DFT results

Crystal  Space group  Case  Functional  net magnetic moment μ [μB/atom]
CoPd₅  #65  magnetic ordering: UUD  r2SCAN-L  0.23